With r2SCAN meta-GGA, we obtain for Tl3SbAs2Te6 (C2/m) a unit cell volume (Z = 2) of 769.1 Å³ and a volume per atom of 32.04 Å³. Calculations on GaTi3C (Cmcm) with r2SCAN meta-GGA yield a unit cell volume (Z = 4) of 281.0 Å³. With HSE06 hybrid DFT, we obtain for Rh2LaB2O (I4/mmm) a conventional cell volume of 149.7 Å³, a number of formula units Z of 2 and a volume per atom of 12.47 Å³. With PBE+D3(BJ), we obtain for Sb2Se2Te (R3m) a unit cell volume (hexagonal axes) of 417.8 Å³ and a number of atoms in the cell of 15.